r2SCAN+SOC predicts that AgScSeS in R3m has an intrinsic Seebeck coefficient at 900 K with DOS scattering of 575 μV/K.